Computed values

| crystal | space group | theory | ⟨ε2^inter⟩ (λ = 800–2500 nm) | spectrally averaged (700–1350 nm) volume-normalised absorption of a small nanosphere in water [μm² per μm³] | spectrally averaged (400–700 nm) volume-normalised absorption of a small nanosphere in water [μm² per μm³] |
|---|---|---|---|---|---|
| V6SiC3 | P21/m | r2SCAN meta-GGA | 43.4 | 4.4 | 14.3 |
| trigonal DyAl2Ge2 | P-3m1 | r2SCAN meta-GGA | 16.2 | 7.5 | 11.5 |